Simulation summary

Compound	Symmetry	System	Functional	Remark	Result
Ca3LaIn4	P4/mmm, no. 123	-	r²SCAN	-	(ρλ)_max (worst transport axis) 22.0 ×10⁻¹⁶ Ω m²
MoFe2Ni9	P4/mmm, no. 123	-	r²SCAN	-	local magnetic moment on Mo 0.30 μ_B; local magnetic moment on Fe 3.24 μ_B
Sc6MnGa2	P-62m, no. 189	-	r²SCAN	-	n(Sc 3d) per atom summed over filled states 1.8; Sc 3d-band center vs. EF (occupied states) -1.27 eV; n(Mn 3d) per atom summed over filled states 5.6; Mn 3d-band center vs. EF (occupied states) -3.03 eV; n(Ga 4s) per atom summed over filled states 1.3; Ga 4s-band center vs. EF (occupied states) -6.20 eV
GaAl5N6	P3m1, no. 156	neutral nitrogen vacancy (site 4 of 6), 48-atom supercell	LDA	doubtful	M_tot per cell 0.186 μ_B; maximum local spin moment 0.055 μ_B
LaGdGeN2O2	P3m1, no. 156	-	GGA-PBEsol	-	atomic volume 16.9 Å³ per atom
WPt9Al2	P4/mmm	-	r²SCAN	-	Bader partial charge averaged over W sites 1.44 e; Bader partial charge averaged over Pt sites -0.63 e; Bader partial charge averaged over Al sites 2.11 e
MoCr4	I4/m, no. 87	-	r²SCAN	-	electric field gradient (EFG) Vzz at molybdenum nuclei -4.13 ×10²¹ V/m²; molybdenum electric field gradient (EFG) asymmetry parameter 0.00; Mo quadrupolar coupling constant CQ (absolute value) 2.20 MHz; highest nuclear quadrupole resonance frequency of molybdenum 0.659 MHz; electric field gradient (EFG) Vzz at chromium nuclei -1.02 ×10²¹ V/m²; chromium electric field gradient (EFG) asymmetry parameter 0.47
KCr3O8	C2/m, no. 12	-	r²SCAN+U	-	theoretical band-gap energy 1.91 eV